La6Sb5Se (C2/m, No. 12) | r²SCAN+rVV10 | Se-site Vzz 0.16 ×10²¹ V/m² | EFG asymmetry parameter η at the Se site 0.84
Tb2SeS (R3m), (02-21) surface | r2SCAN | surface energy 1.1 J/m^2
RuSnSr4O8 (P4/mmm, No. 123) | r2SCAN | Sn-site Vzz -0.01 ×10²¹ V/m² | Ru-site Vzz -6.48 ×10²¹ V/m² | EFG asymmetry parameter η at the Ru site 0.00 | absolute value of the nuclear quadrupole coupling constant of ruthenium 72.1 MHz | highest zero-field quadrupole resonance frequency of the Ru nuclei 21.6 MHz
Fe2CaP2 (I4/mmm, No. 139) | r2SCAN | rigidity modulus 40.2 GPa | Young's modulus E 98.9 GPa | Poisson's ratio σ 0.23 | calculated density 4.43 g cm⁻³ | K 53.3 GPa | elastic anisotropy (universal index) 1.6